First-principles data

[WC] LaTeBr [P4/nmm]: conventional cell volume = 177.6 Å³, number of formula units Z = 2
[r²SCAN+rVV10] Ag₃Se₄Cl [R3m]: cell volume (hexagonal axes, 24 atoms) = 637.7 Å³, volume per atom = 26.57 Å³
[DFT-LDA] rhombohedral antimony selenide: unit-cell volume (hexagonal axes, Z = 3) = 385.8 Å³
[HSE] Rb₂I₂BrCl [Cm]: cell volume = 544.3 Å³, number of formula units Z = 2